Simulation summary

## Al2CaSiO6 (space group Cc, No. 9), aluminum-on-calcium antisite defect
r²SCAN with HSE06 band edges results
zero-phonon line for hole capture in charge state 0: 4.97 eV
reorganisation energy λ for hole capture by a centre of charge 0: 1.99 eV
average phonon energy ⟨ħω⟩ for hole trapping at a defect of charge 0: 49 meV
lower limit on the Huang–Rhys factor for hole capture by a center of charge 0: 40.4
classical energy barrier for hole capture by multiphonon emission at charge 0: 1.12 eV
vertical emission energy for radiative hole capture by the 0 state: 2.98 eV

## K2GeI6O18 (space group R-3, No. 148), oxygen vacancy, crystallographic site 18f, atomic coordinates (0.06, 0.54, 0.12)
r²SCAN with HSE06 band edges results
remark: further charges may be stable
no-phonon line energy for electron trapping by the defect in charge state +2: 2.64 eV
reorganization energy for electron capture by the q = +2 defect: 2.01 eV
average phonon energy for electron capture in charge state +2: 18 meV
Huang–Rhys factor (lower bound) for electron capture in the +2 charge state: 109.1
configuration-coordinate crossing-point barrier for electron capture by the +2 charge state: 0.05 eV

## NbS3 (space group P21/c), Cl on S's site, site 4e at 0.13 0.07 0.92
r²SCAN+rVV10 with HSE06 band edges results
zero-phonon line for hole capture in charge state -1: 0.67 eV
reorganisation energy λ for hole capture by a centre of charge -1: 0.15 eV
average phonon energy ⟨ħω⟩ for hole trapping at a defect of charge -1: 23 meV
lower limit on the Huang–Rhys factor for hole capture by a center of charge -1: 6.9
classical energy barrier for hole capture by multiphonon emission at charge -1: 0.43 eV
vertical emission energy for radiative hole capture by the -1 state: 0.52 eV

## BiYO3 (space group Pnma, No. 62), bismuth self-interstitial
r²SCAN with HSE06 band edges results
remark: further charges may be stable
no-phonon line energy for electron trapping by the defect in charge state +3: 2.01 eV
reorganization energy for electron capture by the q = +3 defect: 1.45 eV
average phonon energy for electron capture in charge state +3: 27 meV
configuration-coordinate crossing-point barrier for electron capture by the +3 charge state: 0.05 eV

## Dy2O3 (space group Ia-3, No. 206), dysprosium self-interstitial
HSE06 results
zero-phonon line for hole capture in charge state +2: 3.98 eV
reorganisation energy λ for hole capture by a centre of charge +2: 0.88 eV
average phonon energy ⟨ħω⟩ for hole trapping at a defect of charge +2: 50 meV
lower limit on the Huang–Rhys factor for hole capture by a center of charge +2: 17.6
classical energy barrier for hole capture by multiphonon emission at charge +2: 2.73 eV
vertical emission energy for radiative hole capture by the +2 state: 3.10 eV

## BeO (space group P42/mnm), interstitial O
r²SCAN with HSE06 band edges results
zero-phonon line for hole capture in charge state -1: 4.61 eV
reorganisation energy λ for hole capture by a centre of charge -1: 2.91 eV
average phonon energy ⟨ħω⟩ for hole trapping at a defect of charge -1: 63 meV
lower limit on the Huang–Rhys factor for hole capture by a center of charge -1: 46.3
classical energy barrier for hole capture by multiphonon emission at charge -1: 0.25 eV
vertical emission energy for radiative hole capture by the -1 state: 1.70 eV

## anatase TiO2 (space group I41/amd), interstitial C
DD-RSH-CAM results
remark: further charges may be stable
zero-phonon line for hole capture in charge state +3: 3.59 eV
reorganisation energy λ for hole capture by a centre of charge +3: 1.19 eV
average phonon energy ⟨ħω⟩ for hole trapping at a defect of charge +3: 86 meV
lower limit on the Huang–Rhys factor for hole capture by a center of charge +3: 13.8
emission FWHM at room temperature for hole capture in charge state +3: 0.78 eV

## double perovskite MoZnBa2O6, nitrogen atom occupying an oxygen lattice site
r²SCAN with HSE06 band edges results
no-phonon line energy for electron trapping by the defect in charge state 0: 2.18 eV
reorganization energy for electron capture by the q = 0 defect: 1.33 eV
average phonon energy for electron capture in charge state 0: 54 meV
Huang–Rhys factor (lower bound) for electron capture in the 0 charge state: 24.9
configuration-coordinate crossing-point barrier for electron capture by the 0 charge state: 0.13 eV
emission maximum assuming radiative electron capture by a center of charge 0: 0.84 eV

## Sm(SeO3)Cl (space group Pnma), Ce on Sm's site
r²SCAN with HSE06 band edges results
no-phonon line energy for electron trapping by the defect in charge state +1: 3.80 eV
reorganization energy for electron capture by the q = +1 defect: 0.91 eV
average phonon energy for electron capture in charge state +1: 72 meV
Huang–Rhys factor (lower bound) for electron capture in the +1 charge state: 12.6
configuration-coordinate crossing-point barrier for electron capture by the +1 charge state: 2.28 eV
emission maximum assuming radiative electron capture by a center of charge +1: 2.89 eV

## Hf3ZrO8 (space group I-42m), Nb on Zr's site
r²SCAN with HSE06 band edges results
zero-phonon line for hole capture in charge state 0: 3.96 eV
reorganisation energy λ for hole capture by a centre of charge 0: 1.00 eV
average phonon energy ⟨ħω⟩ for hole trapping at a defect of charge 0: 67 meV
lower limit on the Huang–Rhys factor for hole capture by a center of charge 0: 15.0
vertical emission energy for radiative hole capture by the 0 state: 2.96 eV

## CaTiSiO5 (space group C2/c), Li on Ca's site
r²SCAN with HSE06 band edges results
no-phonon line energy for electron trapping by the defect in charge state 0: 3.55 eV
reorganization energy for electron capture by the q = 0 defect: 1.71 eV
average phonon energy for electron capture in charge state 0: 67 meV
Huang–Rhys factor (lower bound) for electron capture in the 0 charge state: 25.6
configuration-coordinate crossing-point barrier for electron capture by the 0 charge state: 0.49 eV
emission maximum assuming radiative electron capture by a center of charge 0: 1.84 eV

## CdCON2H4Cl2 (space group P-1, No. 2), nitrogen vacancy, on the 2i (0.23, 0.84, 0.42) site
r²SCAN+rVV10 with HSE06 band edges results
remark: further charges may be stable
zero-phonon line for hole capture in charge state 0: 3.66 eV
reorganisation energy λ for hole capture by a centre of charge 0: 1.51 eV
average phonon energy ⟨ħω⟩ for hole trapping at a defect of charge 0: 37 meV
lower limit on the Huang–Rhys factor for hole capture by a center of charge 0: 40.5
classical energy barrier for hole capture by multiphonon emission at charge 0: 0.76 eV
vertical emission energy for radiative hole capture by the 0 state: 2.15 eV

## brannerite-type V2MgO6, silicon atom occupying a vanadium lattice site
r²SCAN with HSE06 band edges results
no-phonon line energy for electron trapping by the defect in charge state 0: 2.55 eV
reorganization energy for electron capture by the q = 0 defect: 1.22 eV
average phonon energy for electron capture in charge state 0: 57 meV
Huang–Rhys factor (lower bound) for electron capture in the 0 charge state: 21.5
configuration-coordinate crossing-point barrier for electron capture by the 0 charge state: 0.36 eV
emission maximum assuming radiative electron capture by a center of charge 0: 1.32 eV

## GaInZnO4 (space group R3m, No. 160), cerium atom occupying a gallium lattice site
DD-RSH-CAM results
remark: further charges may be stable
zero-phonon line for hole capture in charge state 0: 3.70 eV
reorganisation energy λ for hole capture by a centre of charge 0: 1.19 eV
average phonon energy ⟨ħω⟩ for hole trapping at a defect of charge 0: 78 meV
lower limit on the Huang–Rhys factor for hole capture by a center of charge 0: 15.3
classical energy barrier for hole capture by multiphonon emission at charge 0: 1.33 eV
vertical emission energy for radiative hole capture by the 0 state: 2.51 eV

## L-Mg2NF, magnesium vacancy
r²SCAN with HSE06 band edges results
no-phonon line energy for electron trapping by the defect in charge state -1: 1.70 eV
reorganization energy for electron capture by the q = -1 defect: 1.02 eV
average phonon energy for electron capture in charge state -1: 58 meV
Huang–Rhys factor (lower bound) for electron capture in the -1 charge state: 17.6
configuration-coordinate crossing-point barrier for electron capture by the -1 charge state: 0.11 eV
emission maximum assuming radiative electron capture by a center of charge -1: 0.68 eV

## AlGaAg2S4 (space group I-4, No. 82), chromium atom occupying a gallium lattice site
r²SCAN with HSE06 band edges results
no-phonon line energy for electron trapping by the defect in charge state +1: 1.81 eV
reorganization energy for electron capture by the q = +1 defect: 0.35 eV
average phonon energy for electron capture in charge state +1: 38 meV
Huang–Rhys factor (lower bound) for electron capture in the +1 charge state: 9.2
configuration-coordinate crossing-point barrier for electron capture by the +1 charge state: 1.53 eV
emission maximum assuming radiative electron capture by a center of charge +1: 1.46 eV

## AgPO3 (space group P2_1/c, No. 14), lithium in an interstitial position
r²SCAN with HSE06 band edges results
remark: further charges may be stable
zero-phonon line for hole capture in charge state 0: 3.14 eV
reorganisation energy λ for hole capture by a centre of charge 0: 1.29 eV
average phonon energy ⟨ħω⟩ for hole trapping at a defect of charge 0: 43 meV
classical energy barrier for hole capture by multiphonon emission at charge 0: 0.67 eV
vertical emission energy for radiative hole capture by the 0 state: 1.85 eV
emission FWHM at room temperature for hole capture in charge state 0: 0.67 eV

## Nb3SBr7 (space group P3m1), Se on Br's site, site 3d at 0.83 0.17 0.73
r²SCAN+rVV10 with HSE06 band edges results
zero-phonon line for hole capture in charge state -1: 0.97 eV
reorganisation energy λ for hole capture by a centre of charge -1: 0.21 eV
average phonon energy ⟨ħω⟩ for hole trapping at a defect of charge -1: 30 meV
lower limit on the Huang–Rhys factor for hole capture by a center of charge -1: 7.0
classical energy barrier for hole capture by multiphonon emission at charge -1: 0.67 eV
vertical emission energy for radiative hole capture by the -1 state: 0.76 eV

## Zr7Ba2O16 (space group R-3, No. 148), barium self-interstitial
r²SCAN with HSE06 band edges results
remark: further charges may be stable
zero-phonon line for hole capture in charge state +1: 4.12 eV
reorganisation energy λ for hole capture by a centre of charge +1: 0.86 eV
average phonon energy ⟨ħω⟩ for hole trapping at a defect of charge +1: 66 meV
lower limit on the Huang–Rhys factor for hole capture by a center of charge +1: 13.0
classical energy barrier for hole capture by multiphonon emission at charge +1: 3.10 eV
vertical emission energy for radiative hole capture by the +1 state: 3.26 eV

## Al2La4O9 (space group P2_1/c, No. 14), magnesium atom occupying a lanthanum lattice site, Wyckoff position 4e at (0.47, 0.58, 0.19)
r²SCAN with HSE06 band edges results
no-phonon line energy for electron trapping by the defect in charge state 0: 4.35 eV
reorganization energy for electron capture by the q = 0 defect: 1.51 eV
average phonon energy for electron capture in charge state 0: 51 meV
Huang–Rhys factor (lower bound) for electron capture in the 0 charge state: 29.5
configuration-coordinate crossing-point barrier for electron capture by the 0 charge state: 1.35 eV
emission maximum assuming radiative electron capture by a center of charge 0: 2.85 eV

## IrRhTi2As2 (space group Pm, No. 6), oxygen atom occupying an arsenic lattice site, 1a position with (x, y, z) = (0.37, 0, 0.12)
r²SCAN with HSE06 band edges results
remark: further charges may be stable
zero-phonon line for hole capture in charge state -2: 0.99 eV
reorganisation energy λ for hole capture by a centre of charge -2: 0.15 eV
average phonon energy ⟨ħω⟩ for hole trapping at a defect of charge -2: 29 meV
classical energy barrier for hole capture by multiphonon emission at charge -2: 1.20 eV
vertical emission energy for radiative hole capture by the -2 state: 0.85 eV
emission FWHM at room temperature for hole capture in charge state -2: 0.22 eV

## Ti3Bi4O12 (space group Pc, No. 7), titanium-on-bismuth antisite defect, 2a position with (x, y, z) = (0.45, 0.25, 0.74)
r²SCAN with HSE06 band edges results
zero-phonon line for hole capture in charge state 0: 2.95 eV
reorganisation energy λ for hole capture by a centre of charge 0: 0.84 eV
average phonon energy ⟨ħω⟩ for hole trapping at a defect of charge 0: 66 meV
lower limit on the Huang–Rhys factor for hole capture by a center of charge 0: 12.7
vertical emission energy for radiative hole capture by the 0 state: 2.10 eV

## HgCuAgGeS4 (space group I-4, No. 82), vanadium atom occupying a copper lattice site
r²SCAN with HSE06 band edges results
remark: further charges may be stable
zero-phonon line for hole capture in charge state +1: 0.84 eV
reorganisation energy λ for hole capture by a centre of charge +1: 0.32 eV
average phonon energy ⟨ħω⟩ for hole trapping at a defect of charge +1: 27 meV
lower limit on the Huang–Rhys factor for hole capture by a center of charge +1: 12.0
classical energy barrier for hole capture by multiphonon emission at charge +1: 0.21 eV
vertical emission energy for radiative hole capture by the +1 state: 0.52 eV

## wurtzite MgSe (space group P6_3mc, No. 186), fluorine atom occupying a selenium lattice site
r²SCAN+rVV10 with HSE06 band edges results
zero-phonon line for hole capture in charge state 0: 2.86 eV
reorganisation energy λ for hole capture by a centre of charge 0: 0.91 eV
average phonon energy ⟨ħω⟩ for hole trapping at a defect of charge 0: 29 meV
lower limit on the Huang–Rhys factor for hole capture by a center of charge 0: 31.1
classical energy barrier for hole capture by multiphonon emission at charge 0: 1.05 eV
vertical emission energy for radiative hole capture by the 0 state: 1.95 eV

## AcCl3 (space group P6_3/m, No. 176), dysprosium atom occupying an actinium lattice site
r²SCAN+rVV10 with HSE06 band edges results
no-phonon line energy for electron trapping by the defect in charge state +1: 5.32 eV
reorganization energy for electron capture by the q = +1 defect: 1.67 eV
average phonon energy for electron capture in charge state +1: 27 meV
Huang–Rhys factor (lower bound) for electron capture in the +1 charge state: 62.7
configuration-coordinate crossing-point barrier for electron capture by the +1 charge state: 1.99 eV
emission maximum assuming radiative electron capture by a center of charge +1: 3.65 eV

## Ti2Bi2O7 (space group C2/m, No. 12), titanium vacancy
r²SCAN with HSE06 band edges results
remark: further charges may be stable
no-phonon line energy for electron trapping by the defect in charge state -1: 2.41 eV
reorganization energy for electron capture by the q = -1 defect: 1.71 eV

## α-ZnP2, carbon atom occupying a phosphorus lattice site, on the 8b lattice site at 0.01, 0.02, 0.37
r²SCAN with HSE06 band edges results
no-phonon line energy for electron trapping by the defect in charge state 0: 1.61 eV
reorganization energy for electron capture by the q = 0 defect: 0.16 eV
average phonon energy for electron capture in charge state 0: 49 meV
Huang–Rhys factor (lower bound) for electron capture in the 0 charge state: 3.2
configuration-coordinate crossing-point barrier for electron capture by the 0 charge state: 3.40 eV
emission maximum assuming radiative electron capture by a center of charge 0: 1.45 eV

## chromatite (CrCaO4), manganese atom occupying a calcium lattice site
r²SCAN with HSE06 band edges results
no-phonon line energy for electron trapping by the defect in charge state +1: 1.86 eV
reorganization energy for electron capture by the q = +1 defect: 1.11 eV
average phonon energy for electron capture in charge state +1: 48 meV
configuration-coordinate crossing-point barrier for electron capture by the +1 charge state: 0.13 eV
emission maximum assuming radiative electron capture by a center of charge +1: 0.75 eV
emission FWHM at room temperature for electron capture in charge state +1: 0.64 eV

## 2H-WSe2 (space group P63/mmc), interstitial Si
r²SCAN+rVV10 with HSE06 band edges results
remark: further charges may be stable
zero-phonon line for hole capture in charge state -1: 0.77 eV
reorganisation energy λ for hole capture by a centre of charge -1: 0.51 eV
average phonon energy ⟨ħω⟩ for hole trapping at a defect of charge -1: 9 meV
lower limit on the Huang–Rhys factor for hole capture by a center of charge -1: 55.4
classical energy barrier for hole capture by multiphonon emission at charge -1: 0.03 eV

## AlK3As2 (space group P-1, No. 2), arsenic self-interstitial
r²SCAN+rVV10 with HSE06 band edges results
remark: further charges may be stable
no-phonon line energy for electron trapping by the defect in charge state 0: 0.54 eV
reorganization energy for electron capture by the q = 0 defect: 0.33 eV
average phonon energy for electron capture in charge state 0: 28 meV
Huang–Rhys factor (lower bound) for electron capture in the 0 charge state: 12.0
configuration-coordinate crossing-point barrier for electron capture by the 0 charge state: 0.03 eV

## 3C-SiC, niobium atom occupying a silicon lattice site
r²SCAN with HSE06 band edges results
remark: further charges may be stable
zero-phonon line for hole capture in charge state 0: 2.02 eV
reorganisation energy λ for hole capture by a centre of charge 0: 0.30 eV
average phonon energy ⟨ħω⟩ for hole trapping at a defect of charge 0: 86 meV
lower limit on the Huang–Rhys factor for hole capture by a center of charge 0: 3.5
classical energy barrier for hole capture by multiphonon emission at charge 0: 2.51 eV
vertical emission energy for radiative hole capture by the 0 state: 1.72 eV

## CdCu2SiSe3S (space group Cm, No. 8), nitrogen atom occupying a selenium lattice site, on the 4b lattice site at 0.13, 0.22, 0.75
r²SCAN with HSE06 band edges results
remark: further charges may be stable
no-phonon line energy for electron trapping by the defect in charge state 0: 1.24 eV
reorganization energy for electron capture by the q = 0 defect: 0.12 eV
emission maximum assuming radiative electron capture by a center of charge 0: 1.12 eV
emission FWHM at room temperature for electron capture in charge state 0: 0.19 eV